| compound | symmetry | method | result |
|---|---|---|---|
| Sc2RuCu | P4/mmm, No. 123 | DFT (r2SCAN) | shear modulus 51.1 GPa; Young's modulus 134 GPa; Poisson ratio 0.31; density 6.32 g/cm³; hydrostatic bulk modulus 114 GPa; universal anisotropy index 0.17 |
| Mn3Co2 | R-3m | DFT (r2SCAN) | shear modulus 79 GPa; Young's modulus 196 GPa |